{"formula": "NaBiMnCl6", "sg": "P-31c", "xc": "r2SCAN+U+rVV10", "mh* (ab plane) [mₑ]": 26, "mh* along c [mₑ]": 25}
{"formula": "GeIrSe", "sg": "P21", "xc": "r²SCAN", "hole effective mass along b [mₑ]": 0.56, "hole effective mass at 12° from the a axis [mₑ]": 0.60, "effective hole mass along a direction tilted 12° from the normal to the a–b plane [mₑ]": 0.83}
{"formula": "Li4HP5O15", "sg": "P-1", "xc": "r²SCAN", "effective mass of holes at 18° to the ac-plane normal [mₑ]": 11, "hole effective mass at 16° from the a* axis [mₑ]": 27}
{"formula": "YPaSe4", "sg": "C2/m", "xc": "r2SCAN+rVV10", "effective hole mass along a direction tilted 5° from the normal to the a–b plane [mₑ]": 0.41, "hole effective mass along b [mₑ]": 0.64, "hole effective mass at 5° from the a axis [mₑ]": 2.0}
{"formula": "BaNiMo2O8", "sg": "R-3", "xc": "r2SCAN+U", "mh* (ab plane) [mₑ]": 4.1, "mh* along c [mₑ]": 21}
{"formula": "K2In2B2P4O16(OH)2", "sg": "P-1", "xc": "r²SCAN", "hole effective mass at 4° from the a axis [mₑ]": 4.8, "mh* at 9° from [01−1] [mₑ]": 10}
{"formula": "C5H4Br2CuN", "sg": "P21/c", "xc": "r2SCAN+rVV10", "hole effective mass along b [mₑ]": 2.0, "mh* at 18° from [10−1] [mₑ]": 25, "mh* at 28° from [101] [mₑ]": 41}
{"formula": "Ca2BiMnO6", "sg": "Cmc21", "xc": "r2SCAN+U", "mh* along c [mₑ]": 1.8, "hole effective mass along b [mₑ]": 4.9, "hole effective mass along [100] [mₑ]": 12}
{"formula": "Cu4ZrS4", "sg": "I-42m", "xc": "r²SCAN", "mh* (ab plane) [mₑ]": 2.4, "mh* along c [mₑ]": 3.3}
{"formula": "CsCoScTe3", "sg": "Cmcm", "xc": "r2SCAN+rVV10", "mh* along c [mₑ]": 0.32, "hole effective mass along [100] [mₑ]": 0.42}
{"formula": "huntite-type samarium ferroborate", "xc": "r2SCAN+U", "mh* (ab plane) [mₑ]": 3.0, "mh* along c [mₑ]": 4.5}
{"formula": "RbUNbO6", "sg": "Imma", "xc": "r²SCAN", "mh* along c [mₑ]": 2.1, "hole effective mass along b [mₑ]": 2.5, "hole effective mass along [100] [mₑ]": 4.0}
{"formula": "FrCr5S8", "sg": "C2/m", "xc": "r²SCAN", "mh* at 14° from [10−1] [mₑ]": 0.79, "hole effective mass along b [mₑ]": 4.3}
{"formula": "Li2PbZnO4", "sg": "P2/m", "xc": "r²SCAN", "hole effective mass along b [mₑ]": 1.1, "mh* at 8° from [101] [mₑ]": 1.7, "mh* at 9° from [10−1] [mₑ]": 7.6}
{"formula": "NH4H2PO2", "sg": "Cmme", "xc": "r2SCAN+rVV10", "hole effective mass along [100] [mₑ]": 1.9, "mh* along c [mₑ]": 2.3, "hole effective mass along b [mₑ]": 3.9}
{"formula": "CaLaBiTe", "sg": "R3m", "xc": "r2SCAN+rVV10", "mh* (ab plane) [mₑ]": 0.53, "mh* along c [mₑ]": 0.63}
{"formula": "AgZnBr3", "sg": "C2/m", "xc": "r2SCAN+rVV10", "hole effective mass along b [mₑ]": 0.64, "hole effective mass at 19° from the a* axis [mₑ]": 14, "hole effective mass at 19° from the c axis [mₑ]": 32}
{"formula": "Rb3ZnBr5", "sg": "Pnma", "xc": "r2SCAN+rVV10", "mh* along c [mₑ]": 2.5, "hole effective mass along [100] [mₑ]": 9.5, "hole effective mass along b [mₑ]": 12}
{"formula": "AsOF", "sg": "Cc", "xc": "r2SCAN+rVV10", "hole effective mass at 2° from the c axis [mₑ]": 1.1, "hole effective mass at 2° from the a* axis [mₑ]": 2.0, "hole effective mass along b [mₑ]": 21}
{"formula": "CsHBr2", "sg": "I4/mcm", "xc": "r2SCAN+rVV10", "mh* (ab plane) [mₑ]": 1.2, "mh* along c [mₑ]": 15}
{"formula": "LiNpClF4", "sg": "C2/m", "xc": "r²SCAN", "hole effective mass along [100] [mₑ]": 14, "effective hole mass along the ab-plane normal [mₑ]": 29, "hole effective mass along b [mₑ]": 36}
{"formula": "Sr3TiO5", "sg": "I4/mcm", "xc": "r²SCAN", "mh* (ab plane) [mₑ]": 1.4, "mh* along c [mₑ]": 11}
{"formula": "CdGaBrCl4", "sg": "C2/m", "xc": "r2SCAN+rVV10", "hole effective mass along b [mₑ]": 0.79, "hole effective mass along [100] [mₑ]": 6.1}
{"formula": "Mg3Te4O11", "sg": "P-1", "xc": "r²SCAN", "hole effective mass at 3° from the c axis [mₑ]": 3.2, "hole effective mass at 6° from the a* axis [mₑ]": 6.9, "effective mass of holes at 18° to the ac-plane normal [mₑ]": 18}
{"formula": "CsLuGeSe3", "sg": "P21/m", "xc": "r2SCAN+rVV10", "hole effective mass along b [mₑ]": 0.45, "mh* at 2° from [101] [mₑ]": 0.96, "mh* at 12° from [10−1] [mₑ]": 20}
{"formula": "K2CoCl2F4", "sg": "C2/m", "xc": "r2SCAN+U", "hole effective mass along b [mₑ]": 6.6, "hole effective mass at 4° from the a* axis [mₑ]": 16, "hole effective mass at 4° from the c axis [mₑ]": 23}
{"formula": "KLiYF5", "sg": "P21/c", "xc": "r²SCAN", "effective hole mass mh parallel to [10−1] [mₑ]": 2.1, "effective hole mass mh parallel to [101] [mₑ]": 40}
{"formula": "KLiTiSe3", "sg": "C2/c", "xc": "r2SCAN+rVV10", "hole effective mass at 2° from the c axis [mₑ]": 0.33, "hole effective mass at 2° from the a* axis [mₑ]": 0.46, "hole effective mass along b [mₑ]": 0.92}
{"formula": "Sr3AcSb2N", "sg": "Immm", "xc": "r2SCAN+rVV10", "hole effective mass along [100] [mₑ]": 0.19, "hole effective mass along b [mₑ]": 3.1}
{"formula": "β-zinc pyrovanadate", "sg": "C2/m", "xc": "r²SCAN", "effective hole mass along a direction tilted 15° from the normal to the a–b plane [mₑ]": 1.3, "hole effective mass along b [mₑ]": 3.1, "hole effective mass at 15° from the a axis [mₑ]": 3.2}
{"formula": "Ba2SbAt", "sg": "R-3m", "xc": "r2SCAN+rVV10", "mh* (ab plane) [mₑ]": 1.9, "mh* along c [mₑ]": 3.7}
{"formula": "Ag2HfF7", "sg": "C2/c", "xc": "r²SCAN", "hole effective mass along [100] [mₑ]": 3.6, "hole effective mass along b [mₑ]": 7.3, "effective hole mass along the ab-plane normal [mₑ]": 20}